Simulation summary

crystal & symmetry & system & observed & method & result \\
\hline
NiPd$_{2}$Pt & P4/mmm, no. 123 & - & - & r2SCAN & average net Bader charge per Ni atom 0.34 e; average net Bader charge per Pd atom -0.08 e; average net Bader charge per Pt atom -0.19 e \\
Sr$_{3}$CaGa$_{2}$ & Immm, no. 71 & - & - & r2SCAN & formation energy per atom -0.25 eV atom⁻¹ \\
Cs$_{2}$TaOCl$_{5}$ & I4mm, no. 107 & - & - & r2SCAN & directional harmonic mean hole mass ⟨1/m$_{h}$*⟩⁻¹ 2.011 m₀ \\
FeCo & Pnma & on the lattice of TiCo & unstrained FeCo (phase not stated): saturation moment per atom 2.4 μB (293 K) & LDA & magnetic moment per atom 2.26 Bohr magnetons per atom \\